First-principles data

formula, symmetry, system, functional, remark, result, experiment
In9SnBi2 intermetallic, "P4/mmm, tetragonal", -, r²SCAN, -, lattice parameter along the a axis 4.588 Å; lattice constant c 15.85 Å; volumetric mass density 7.814 g/cm^3; ⟨dNN⟩ 3.245 Å; smallest first-neighbour distance of tin 3.244 Å; maximum first-shell bond length around tin 3.420 Å, -
Sr3As4, Fdd2, "Te on As's site, site 16b at 0.09 0.33 0.48, in the growth that favours it most", r2SCAN+rVV10 with HSE06 band edges, -, formation energy in the +1 charge state with the Fermi level at the valence band maximum 0.47 eV; formation energy in the 0 charge state with the Fermi level at the valence band maximum 1.00 eV; formation energy in the -1 charge state with the Fermi level at the valence band maximum 1.80 eV, -
MgLa2Ag intermetallic, "Fm-3m, cubic", -, r²SCAN, -, atomic volume 30 Å3/atom, -
CaAgZn2Ga2 intermetallic, "P-3m1, trigonal", -, r²SCAN, -, interband ε2 at 0.5 eV 34; interband ε2 at 0.75 eV 41; interband ε2 at 1 eV 28; interband ε2 at 1.25 eV 22; interband ε2 at 1.5 eV 20; interband ε2 at 2 eV 20, -
SrZr(PO4)2, "P-3m1, trigonal", -, r²SCAN, -, ab-plane effective electron mass 0.75 mₑ; conduction-band effective mass along c 1.7 mₑ, -
GaAsO4, "I-4, tetragonal", -, r²SCAN, -, bulk/shear modulus ratio 1.62; longitudinal acoustic velocity 3.58 km s⁻¹; transverse elastic wave velocity vt 2.08 km s⁻¹; average sound velocity 2.31 km s⁻¹; ΘD 272 K; minimum lattice thermal conductivity 0.67 W m-1 K-1, -
BaInGeF, "P4/nmm, tetragonal", -, r2SCAN+rVV10, -, shear modulus G 23.9 GPa; Young's modulus of elasticity 61.5 GPa; Poisson's ratio ν 0.29; volumetric mass density 6.03 g/cm^3; bulk modulus under hydrostatic loading 46.7 GPa; universal anisotropy index (5G_V/GR + KV/KR − 6) 0.33, -
h-MnScO3, -, at T = 600 K, r2SCAN+U, -, median mean free path Λ of thermal energy carriers 21 nm; median vg of heat-carrying phonons 4.4 km s⁻¹; median relaxation time τ of the heat carriers 3.2 ps, -
yttrium gold telluride (Y5Au2Te2), "Cmce, orthorhombic", -, r2SCAN+rVV10, -, atomic volume 27 Å3/atom, -
rubidium silver scandium sulfide (RbAgSc2S4), "P-6m2, hexagonal", -, HLE17, -, computed lowest direct bandgap 2.478 eV, -
MgSnP2O7, "P2_1/c, monoclinic", -, r²SCAN, -, elastic constant C46 -5.5 GPa, -
palladium gold antimonide (Pd3AuSb8), "R-3, rhombohedral", -, r²SCAN, -, interband ε2 at 3 eV 19; interband ε2 at 5 eV 6.0, -
copper gold oxide (CuAuO2), "P6_3/mmc, hexagonal", "O-site S, substitution level 1/16", HISS, -, total spin moment ms of the cell 15.75 Bohr magnetons; largest local spin magnetic moment μ_spin 1.037 Bohr magnetons, -
barium silver aluminum fluoride (BaAgAlF6), "P312, trigonal", -, r²SCAN, has imaginary modes, frequency of the most unstable phonon mode -53 cm⁻¹; upper limit of the phonon spectrum 641 cm⁻¹; highest zone-centre LO frequency 641 cm⁻¹, -
strontium hafnium sulfide (Sr2HfS4), "Pbam, orthorhombic", +0.5% axial strain in the [010] direction, r²SCAN, -, atomic volume 25 Å3/atom, -
C17H19ClO, "P-1, triclinic", -, r2SCAN with spin–orbit coupling, -, valence-band spin splitting 0.00 meV; valence-band linear Rashba/Dresselhaus spin-splitting coefficient 0.00 eV Å; magnitude of the conduction-band spin splitting 0.00 meV; spin-splitting parameter α of the conduction band 0.00 eV Å, -
SrTeO4, "Pbcn, orthorhombic", at T = 600 K, r²SCAN, -, median mean free path Λ of thermal energy carriers 8.2 nm; median vg of heat-carrying phonons 2.1 km s⁻¹; median relaxation time τ of the heat carriers 4.2 ps, -
TlMgF3 fluoroperovskite, -, -, r²SCAN, -, K0 80 GPa, -
ScGa3Al2 intermetallic, "Cmmm, orthorhombic", -, r²SCAN, "metallic, and in good metals electrons carry most of the heat", bulk/shear modulus ratio 2.50; longitudinal acoustic velocity 4.99 km s⁻¹; transverse elastic wave velocity vt 2.55 km s⁻¹; average sound velocity 2.85 km s⁻¹; ΘD 331 K; minimum lattice thermal conductivity 0.85 W m-1 K-1, -
Co2NiCu intermetallic, "P2_1/m, monoclinic", -, SOGGA, -, electronic density of states near the Fermi level (within about 0.2 eV) 1.046 states/eV per atom; spin polarization near the Fermi level -67.99 %; largest local spin magnetic moment μ_spin 1.626 Bohr magnetons, -
bismuth beryllium fluoride (BiBeF5), "C2/c, monoclinic", -, r²SCAN, -, effective hole mass 3° away from the [101] direction 0.42 mₑ; effective hole mass 2° away from the [10−1] direction 1.2 mₑ; b-axis hole effective mass 43 mₑ, -
CaV2O6, C2/c, -, r²SCAN, -, phonon contribution to the Helmholtz free energy (T = 50 K) 74 meV per atom; phonon contribution to the Helmholtz free energy (T = 100 K) 71 meV per atom; phonon contribution to the Helmholtz free energy (T = 200 K) 60 meV per atom; phonon contribution to the Helmholtz free energy (T = 298 K) 42 meV per atom; phonon contribution to the Helmholtz free energy (T = 600 K) -48 meV per atom; phonon contribution to the Helmholtz free energy (T = 1000 K) -221 meV per atom, -
InGa2BSb4, "R3m, rhombohedral", pressure: 4 GPa, r2SCAN+SOC, -, electronic density of states near the Fermi level (within about 0.2 eV) 0.055 states/eV per atom, -
Na2LuMoO4(PO4), "Ibca, orthorhombic", "interstitial O, under the most favorable growth conditions for the defect", r2SCAN with HSE06 band edges, -, defect formation energy at mid-gap 2.16 eV, -
xenotime TmPO4, -, at T = 300 K, r²SCAN, -, upper cut-off frequency enclosing 50% of the integrated spectral thermal conductivity κ(ω) 72 cm⁻¹; upper cut-off frequency enclosing 90% of the integrated spectral thermal conductivity κ(ω) 160 cm⁻¹, -
orthorhombic Mo2C, -, -, r²SCAN, -, ρ (I ∥ a) at 300 K 31 μΩ cm; ρ (I ∥ b) at 300 K 43 μΩ cm; ρ (I ∥ c) at 300 K 30 μΩ cm, resistivity 57 μΩ cm (orthorhombic)
TbPt2Sn intermetallic, "P6_3/mmc, hexagonal", "(0001) surface plane, outermost layer Pt, subsurface Sn", r²SCAN, -, workfunction 4.6 eV, -
CaNb2O4(010)/SnWO4(010) heterostructure, -, -, r2SCAN+rVV10 with HSE06 band edges, -, VBO (film − the substrate) 1.70 eV; CBO (film − the substrate) 2.01 eV, -
Zr2BSe, "R-3m, rhombohedral", -, r²SCAN, -, "ωp 4.43 eV; root-mean-square Fermi velocity 6.44 ×10⁵ m/s; figure of merit ρ0λ 16.1 ×10⁻¹⁶ Ω m²; ħω_p,min 1.81 eV; plasma frequency along the direction where it is highest 5.28 eV; resistivity–mean free path product along the best axis 11.4 ×10⁻¹⁶ Ω m²", -
Ni2In-type CaF2, "P6_3/mmc, hexagonal", hole-type charge carriers, HSE06 with spin–orbit coupling, -, Seebeck coefficient S at T = 300 K and doping concentration 1e+18 cm⁻³ 662 uV/K; Seebeck coefficient S at T = 300 K and doping concentration 1e+19 cm⁻³ 465 uV/K; Seebeck coefficient S at T = 300 K and doping concentration 1e+20 cm⁻³ 272 uV/K; Seebeck coefficient S at T = 300 K and doping concentration 1e+21 cm⁻³ 116 uV/K, -
MnPt(110)/Nd2O2Te(102) interface, -, -, r2SCAN+rVV10 with HSE06 band edges, this method failed a lab check: a barrier's change between two metals on one substrate; 4f levels left out, electron Schottky barrier 1.47 eV; hole Schottky barrier 0.70 eV, -
ScAgGa, P-6m2, "+1.5% uniaxial strain along [1-100], other dimensions held", PBEsol, -, electronic density of states near the Fermi level (within about 0.2 eV) 0.731 states/eV per atom; average Fermi velocity 4.313 10⁵ m/s; strain energy per atom 2.548 meV per atom; uniaxial stress σ (positive in tension) 2.839 GPa, -